{"formula": "Y4CuAu3", "sg": "Pmm2, no. 25", "xc": "DFT (r2SCAN)", "Drude plasma energy ħΩ_p [eV]": 3.53, "rms band velocity at the Fermi level [×10⁵ m/s]": 3.96, "ρλ [×10⁻¹⁶ Ω m²]": 16.7, "smallest principal plasma frequency [eV]": 3.02, "ħω_p (max) [eV]": 3.97, "resistivity × MFP along the best axis [×10⁻¹⁶ Ω m²]": 13.9}
{"formula": "Y2Ni5Zn5", "sg": "Pmmm, no. 47", "xc": "DFT (r2SCAN)", "Drude plasma energy ħΩ_p [eV]": 4.49, "rms band velocity at the Fermi level [×10⁵ m/s]": 4.74, "ρλ [×10⁻¹⁶ Ω m²]": 12.6, "smallest principal plasma frequency [eV]": 3.75, "ħω_p (max) [eV]": 5.41, "resistivity × MFP along the best axis [×10⁻¹⁶ Ω m²]": 8.59}
{"formula": "La3Cu2Ga9", "sg": "Immm, no. 71", "xc": "DFT (r2SCAN)", "Drude plasma energy ħΩ_p [eV]": 3.62, "rms band velocity at the Fermi level [×10⁵ m/s]": 4.64, "ρλ [×10⁻¹⁶ Ω m²]": 19.3, "smallest principal plasma frequency [eV]": 3.27, "ħω_p (max) [eV]": 3.81, "resistivity × MFP along the best axis [×10⁻¹⁶ Ω m²]": 17.1}
{"formula": "Sc6PS4", "sg": "Cmcm, no. 63", "xc": "DFT (r2SCAN)", "Drude plasma energy ħΩ_p [eV]": 2.26, "rms band velocity at the Fermi level [×10⁵ m/s]": 2.70, "ρλ [×10⁻¹⁶ Ω m²]": 27.6, "smallest principal plasma frequency [eV]": 2.10, "ħω_p (max) [eV]": 2.37, "resistivity × MFP along the best axis [×10⁻¹⁶ Ω m²]": 25.0}
{"formula": "CaPd14Bi", "sg": "P4/mmm, no. 123", "xc": "DFT (r2SCAN)", "Drude plasma energy ħΩ_p [eV]": 3.13, "rms band velocity at the Fermi level [×10⁵ m/s]": 2.26, "ρλ [×10⁻¹⁶ Ω m²]": 13.1, "smallest principal plasma frequency [eV]": 2.72, "ħω_p (max) [eV]": 3.32, "resistivity × MFP along the best axis [×10⁻¹⁶ Ω m²]": 12.2}
{"formula": "BaScB12", "sg": "Fm-3m, no. 225", "xc": "DFT (r2SCAN)", "Drude plasma energy ħΩ_p [eV]": 3.24, "rms band velocity at the Fermi level [×10⁵ m/s]": 6.31, "ρλ [×10⁻¹⁶ Ω m²]": 29.9}
{"formula": "NbRhPt4", "sg": "C2/m", "xc": "DFT (r2SCAN)", "Drude plasma energy ħΩ_p [eV]": 4.42, "rms band velocity at the Fermi level [×10⁵ m/s]": 3.66, "ρλ [×10⁻¹⁶ Ω m²]": 10.1, "smallest principal plasma frequency [eV]": 4.29, "ħω_p (max) [eV]": 4.56, "resistivity × MFP along the best axis [×10⁻¹⁶ Ω m²]": 9.31}
{"formula": "LaMgRh", "sg": "Pnma, no. 62", "xc": "DFT (r2SCAN)", "Drude plasma energy ħΩ_p [eV]": 3.35, "rms band velocity at the Fermi level [×10⁵ m/s]": 4.34, "ρλ [×10⁻¹⁶ Ω m²]": 20.7, "smallest principal plasma frequency [eV]": 2.87, "ħω_p (max) [eV]": 3.62, "resistivity × MFP along the best axis [×10⁻¹⁶ Ω m²]": 16.8}